Computed values

RhNb3S6 [P6322]
functional: r2SCAN
states at the Fermi level: 0.29 per eV per atom

Zr4Sb2AsP [P-3m1]
functional: r2SCAN
states at the Fermi level: 0.27 per eV per atom

Cr5Si3B [P6_3/mcm]
functional: r2SCAN
states at the Fermi level: 0.58 per eV per atom

Ga3Cu2Mg2 [C2/m]
functional: r2SCAN
states at the Fermi level: 0.24 per eV per atom

CoMg4 [Ibam]
functional: r2SCAN
states at the Fermi level: 0.36 per eV per atom

Y3Zn4Sn2 [C2/m]
functional: r2SCAN
states at the Fermi level: 0.34 per eV per atom

PuMg2Ba3O9 [P-3m1]
functional: r2SCAN
states at the Fermi level: 0.15 per eV per atom

RhAg3F7 [Cm]
functional: r2SCAN
states at the Fermi level: 0.57 per eV per atom

AlCoLa [Pbcm]
functional: r2SCAN
states at the Fermi level: 0.59 per eV per atom

Al11CoY [C2/m]
functional: r2SCAN
states at the Fermi level: 0.42 per eV per atom

Sc2CrInC [P4/mmm]
functional: r2SCAN
states at the Fermi level: 0.40 per eV per atom

AuPd2La [P4/mmm]
functional: r2SCAN
states at the Fermi level: 0.23 per eV per atom